Computed values

r²SCAN predicts that Ta₂Co₃Ni₃ (Pmmm) has a magnetic moment per atom of 0.1 Bohr magnetons per atom. rev-vdW-DF2 gives WV2S2Se4 (P3m1) (+3% shear strain between [11-20] and [1-100]) a magnetic moment per atom of 0.2 Bohr magnetons per atom. r²SCAN predicts that BiSiAsO₅ (P1̄) has a magnetic moment per atom of 0.0 Bohr magnetons per atom. PBEsol predicts that YCrF6 (Fm-3m) (on the lattice of YTiF6) has a magnetic moment per atom of 0.4 Bohr magnetons per atom. r2SCAN+rVV10 gives In₁₂Sn₅Te₁₂ (I4̄3m) a magnetic moment per atom of 0.0 Bohr magnetons per atom. TM predicts that Pb2RuTaO6 (P4/mmm) (at 5 GPa) has a magnetic moment per atom of 0.1 Bohr magnetons per atom. r²SCAN gives Sc₂MnZnC (P4/mmm) a magnetic moment per atom of 0.0 Bohr magnetons per atom. r2SCAN+U gives FeTcF6 (P-1) a magnetic moment per atom of 0.1 Bohr magnetons per atom.